## RuPrC₂ (Amm2, #38)
PET-OMat, quasi-harmonic to first order (on a structure that the potential relaxed and DFT didn't) results
average linear thermal expansion coefficient at 300 K (machine-learning potential): 10.4 ppm/K
Grüneisen γ (300 K, ML potential): 2.25
α$_{a}$(300 K) from a machine-learned interatomic potential: 17.8 ppm/K
linear thermal expansion coefficient along the b axis at 300 K from a machine-learned potential: -19.7 ppm/K
linear thermal expansion coefficient α$_{c}$ at 300 K calculated with a machine learning interatomic potential: 33.1 ppm/K

## F$_{2}$H$_{2}$Li$_{4}$Pt (#139)
PET-OMAD, quasi-harmonic to first order (on a structure that the potential relaxed and DFT didn't) results
average linear thermal expansion coefficient at 300 K (machine-learning potential): 50.2 ppm/K
α$_{a}$(300 K) from a machine-learned interatomic potential: 50.4 ppm/K
linear thermal expansion coefficient along the b axis at 300 K from a machine-learned potential: 50.4 ppm/K
linear thermal expansion coefficient α$_{c}$ at 300 K calculated with a machine learning interatomic potential: 49.7 ppm/K

## BC$_{5}$La (#20)
PET-OMat, quasi-harmonic to first order (on a structure that the potential relaxed and DFT didn't) results
average linear thermal expansion coefficient at 300 K (machine-learning potential): 5.5 ppm/K
Grüneisen γ (300 K, ML potential): 1.07
α$_{a}$(300 K) from a machine-learned interatomic potential: -2.2 ppm/K
linear thermal expansion coefficient along the b axis at 300 K from a machine-learned potential: -1.1 ppm/K
linear thermal expansion coefficient α$_{c}$ at 300 K calculated with a machine learning interatomic potential: 19.7 ppm/K

## anti-Th3P4-type Bi$_{3}$La$_{4}$
a learned potential, quasi-harmonic to first order, on a structure that the potential relaxed and DFT didn't results
average linear thermal expansion coefficient at 300 K (machine-learning potential): 11.1 ppm/K
linear thermal expansivity α averaged over 300–1000 K with a machine-learned force field: 11.2 ppm/K
Grüneisen γ (300 K, ML potential): 1.56
(∂P/∂T)_V at 300 K from a machine-learned interatomic potential: 1.92 MPa/K
α$_{a}$(300 K) from a machine-learned interatomic potential: 11.1 ppm/K
linear thermal expansion coefficient along the b axis at 300 K from a machine-learned potential: 11.1 ppm/K